First-principles data

LaCoGa [P4/nmm, No. 129] by r²SCAN => magnetic moment 0.00 μB/formula unit
K2Li2MoO4 [C2/m, No. 12] by HISS (remark: another spin order may be lower) => magnetic moment 2.00 μB per formula unit
Ag(BF4)F [I-4, No. 82] by r²SCAN => total spin moment 0.00 μB per formula unit
Fe3Pd12Ag [P4/mmm] by r²SCAN => total magnetic moment per formula unit 14.03 μB
YIr2O6 [P-31m, No. 162] by HSE (remark: the magnetic order is undecided) => net magnetic moment 0.00 μB/formula unit
AgNO3 [R3m, No. 160] by r2SCANh => magnetic moment per formula unit 0.00 μB
Mg2VO3 [C2/m, No. 12] by HSE => net magnetic moment per formula unit 0.00 μB
TlMn2Cr2O8 [Cmcm, No. 63] by r2SCAN+rVV10 (remark: the magnetic order is undecided) => total magnetic moment per formula unit 11.00 μB
PrGeSi [Imma, No. 74] by r²SCAN (remark: 4f moments left out) => net moment 0.00 μB per formula unit
MgLa4Co [F-43m, No. 216] by GGA-PBE => net moment 0.00 μB per formula unit
SnTiH6 [Fm-3m, No. 225] by r²SCAN (remark: another spin order may be lower) => magnetic moment per formula unit 1.99 μB
Au2SiO3 [C2/c, No. 15] by r²SCAN => total magnetic moment 0.00 μB/formula unit